First-principles data

Q: What does r2SCAN give for Au3Bi [Pmmn]?
A: The plasma frequency is 5.56 eV, the rms Fermi velocity is 8.07 ×10⁵ m/s, the resistivity times mean free path is 13.7 ×10⁻¹⁶ Ω m², the lowest plasma frequency is 5.09 eV, the highest plasma frequency is 6.14 eV and the resistivity times mean free path along best axis is 11.4 ×10⁻¹⁶ Ω m².

Task: estimate the r2SCAN result for BaPt4Al6 [P-6m2].
Answer: bulk modulus 134 GPa

Task: estimate the PBEsol result for Mo2Si3C5 [R3m].
Answer: density of states within about 0.2 eV of the Fermi level 0.367 states/eV per atom

Task: estimate the r2SCAN+U result for V2Si2O7 [P-1].
Answer: electrons per atom (filled shells, V 3d) 3.1, band centre from the valence band top (filled shells, V 3d) -2.18 eV, electrons per atom (filled shells, Si 3p) 0.9, band centre from the valence band top (filled shells, Si 3p) -6.21 eV, electrons per atom (filled shells, O 2p) 5.1 and band centre from the valence band top (filled shells, O 2p) -4.50 eV

Q: What does r2SCAN+U give for CsZnVP6O18 [P1]?
A: The quadrupole coupling size (Zn) is 3.85 MHz, the highest NQR line (Zn) is 1.10 MHz, the field gradient Vzz (V) is 7.25 ×10²¹ V/m², the field gradient's asymmetry (V) is 0.83, the quadrupole coupling size (V) is 9.12 MHz and the highest NQR line (V) is 1.81 MHz.

Task: estimate the HSE06 result for interstitial hydrogen in yttrium(III) telluride [R-3m].
Answer: transition level above valence band (+1/-1) 0.79 eV and transition level below conduction band (+1/-1) 0.72 eV

Task: estimate the r2SCAN result for ZrIrSi [Pnma].
Answer: phonon energy below which half of the resistivity at 77 K lies 13 meV

Q: What does r2SCAN+rVV10 give for cobalt ditelluride [P6_3mc]?
A: The states at Fermi level with spin-orbit coupling is 0.46 per eV per atom.

Q: What does HSE06 give for In4SnGeSe8 [R3m]?
A: The calculated band gap with spin-orbit coupling is 0.00 eV.

Task: estimate the r2SCAN result for Rb2AsTe2 [C2/m].
Answer: calculated least direct gap 1.65 eV

Q: What does r2SCAN give for Ti2VRh9 [P4/mmm]?
A: The colour CIELAB (L*) is 87, the colour CIELAB (a*) is -1, the colour CIELAB (b*) is -3 and the colour CIELAB (C*) is 3.

Q: What does r2SCAN give for CoCu3Sn6 [P2_1/c]?
A: The density of states within about 0.4 eV of the Fermi level is 0.442 states/eV per atom.